First-principles data

At the rev-vdW-DF2 level, ordered WSe0.25Te1.75 (space group Pm) (remark: doubtful) shows a hole conductivity effective mass (directional harmonic mean) of 1.452 mₑ.

At the r²SCAN level, RhPd3Zn4 (space group Pmmm) shows an ε″ (interband, 0.5 eV) of 30, an ε″ (interband, 0.75 eV) of 21, an ε″ (interband, 1 eV) of 22, an ε″ (interband, 1.25 eV) of 22, an ε″ (interband, 1.5 eV) of 21 and an ε″ (interband, 2 eV) of 15.

According to r²SCAN, Ba2Pd6CuSi (space group C2/m) has a Bader partial charge averaged over Ba sites of 1.30 e, a Bader partial charge averaged over Pd sites of -0.56 e, a Bader partial charge averaged over Cu sites of -0.08 e and a Bader partial charge averaged over Si sites of 0.82 e.

According to r2SCAN+D3(BJ), ordered Zr0.5Ti0.5S1.5Se0.5 (space group Cm) has a volume of 21.7 Å^3/atom.

According to r²SCAN, LaTi2Pt2 (space group I4/mmm) has a lanthanum 5d density of states at the Fermi energy per eV per lanthanum atom of 1.12, a lanthanum 4f density of states at the Fermi energy per eV per lanthanum atom of 0.11, a titanium 3d density of states at the Fermi energy per eV per titanium atom of 0.83 and a platinum 5d density of states at the Fermi energy per eV per platinum atom of 0.13.

According to MACE-MPA-0+D3(BJ) (machine-learned potential), ordered AlTa0.5Nb0.5O4 (space group Immm) has a ΔHf of -3.00 eV per atom.

According to r2SCAN shifted to the HSE06 gap, CaCdSnO4 (space group Imma) has an E_onset (direct absorption, α = 1/μm) of 4.21 eV, a theoretical optical absorption onset relative to Eg of 1.22 eV, an E_onset (direct absorption, α = 10/μm) of 4.78 eV, a direct-transition absorption coefficient α(589 nm) of 0.00 per μm and a maximum theoretical PV efficiency for a 0.5-micrometer-thick absorber (direct absorption only) of 0.4 %.

At the r²SCAN level, YNi4 (space group C2/m) shows a Fermi-level density of states of 0.79 per eV per atom.

According to r2SCAN+rVV10, K3MnSc3Te8 (space group R-3m) has a μ_0M_s of 0.077 T and a Fermi-level spin polarization of 51 %.

According to r2SCAN+rVV10, ordered Mg0.8Zn0.2Se (space group I-4) (temperature: 300) has a lattice thermal conductivity along the most conductive direction at 300 K (BTE, r2SCAN) of 14.74 W/(m·K), an isotope-pure κph at T = 300 K, averaged over directions (BTE, r2SCAN) of 15.10 W/(m·K), a Γ_4ph/Γ_total of heat-carrying phonons at 300 K (r2SCAN, BTE) of 14.0 %, a r2SCAN BTE mean free path Λ50 at 50% thermal conductivity accumulation at 300 K of 157.8 nm, a phononic thermal conductivity κph parallel to the crystallographic a axis at 300 K from the BTE at the r2SCAN level of 14.74 W/(m·K) and a b-axis κl at T = 300 K obtained by solving the BTE with the r²SCAN functional of 14.74 W/(m·K).

According to r2SCAN+rVV10, InGa3As4 (space group P-43m) (at 300 K) has a 100 × F_cubic/F_harmonic at classical thermal displacements of 17, a four-phonon scattering as a percentage of all scattering of heat-carrying phonons of 11 and a tunnelling contribution as a percentage of thermal conductivity of 1.

According to EAM (force field), a (010)-oriented TiTaMo4 surface (space group Cmmm) (9.5 Å thick film) has a γ_surf of 2.46 J m⁻².